DFT results

When C14H28N2O4 in P-1 is calculated with r2SCAN+rVV10, the elastic constant C44 is 5.1 GPa, the elastic constant C55 is 5.7 GPa, the elastic constant C66 is 7.8 GPa, the elastic constant C14 is 2.0 GPa, the elastic constant C15 is -0.4 GPa and the elastic constant C16 is -3.8 GPa.